Computed values

| compound | symmetry | theory | result |
|---|---|---|---|
| MgYIr4 | F-43m | r²SCAN+SOC | unit cell volume (24 atoms) 413.3 Å³ |
| epsilon-dititanium nitride | - | DFT-r2SCAN | unit cell volume (6 atoms) 73.62 Å³ |
| BaIr2SiP | I4mm | DFT-r2SCAN | unit cell volume (10 atoms) 206.0 Å³ |
| LiAgO | P4/mmm | DFT-PBEsol | unit cell volume (Z = 1) 35.06 Å³ |
| NbF3 (niobium trifluoride) | Cmmm | DFT-r2SCAN | unit cell volume (Z = 4) 264.5 Å³; volume per atom 16.53 Å³ |
| CoPtO3 | Cmmm | DFT-r2SCAN | unit cell volume (20 atoms) 212.9 Å³ |
| W4Ni | I4/m | EAM (force field) | unit cell volume (Z = 2) 152.5 Å³; volume per atom 15.25 Å³ |
| TaSn4S6Se4 | P3m1 | optB88-vdW | unit cell volume 364.7 Å³; number of formula units Z 1 |
| Pb2HgO2F2 | C2/m | rev-vdW-DF2 | unit cell volume 275.1 Å³; number of formula units Z 2 |
| LaY2Tl3S3TeSe2 | Cm | rev-vdW-DF2 | unit cell volume 710.3 Å³; number of formula units Z 2; volume per atom 29.60 Å³ |
| TiNb2CN2 | Cm | DFT-PBEsol | unit cell volume (Z = 2) 126.2 Å³ |
| InTe | R3m | PBE+D3(BJ) | unit cell volume (hexagonal axes) 422.1 Å³; number of formula units Z 6; volume per atom 35.18 Å³ |
| CdTe (cadmium telluride) | Pnma | SevenNet-0 (machine-learned potential) | unit cell volume 294.3 Å³; number of atoms in the cell 8 |
| Co2PtPd | P4/mmm | DFT-r2SCAN | unit cell volume 106.0 Å³; number of formula units Z 2; volume per atom 13.25 Å³ |
| CdAs2O6 (cadmium metaarsenate) | P-31m | PET-OMat-S (machine-learned potential) | unit cell volume (Z = 1) 104.7 Å³ |
| Rb2B10O14(OH)4·H2O | P-1 | DFT-r2SCAN | unit cell volume 798.5 Å³; number of formula units Z 2 |